Simulation summary

At the r2SCAN with HSE06 band edges level, a Zn-for-Cu substitution (Zn_Cu) in CuLiO (space group I4/mmm) (Δμ at the growth limit of lowest defect ΔHf) shows a defect formation energy at mid-gap of 1.67 eV.
According to r2SCAN+rVV10, the Co3Sc2Zr (101) surface (space group P4/mmm) (slab thickness = 11.8 Å) has an electronic DOS in a window of about ±0.2 eV centered on the Fermi energy of 0.459 states/eV per atom, a spin polarization near the Fermi level of 31.91 % and a largest single-site spin moment (m_max) of 1.286 Bohr magnetons.
At the r²SCAN level, I on O's site in amorphous ZrO2 (mean over sites, Fermi level at the valence band's top, against solid I2 and O2 molecules) (remark: the same calculation in HSE06 failed its lab check; a learned potential made the glass) shows a formation energy E^f[X^q] at q = +1 of 4.24 eV, a formation energy E^f[X^q] at q = 0 of 7.76 eV and a formation energy E^f[X^q] at q = -1 of 11.52 eV.
At the r²SCAN level, EuPd2In7 (space group I4/mmm) shows a magnitude of CQ(Pd) of 34.3 MHz and a position of the highest-frequency peak in the palladium NQR spectrum of 10.3 MHz.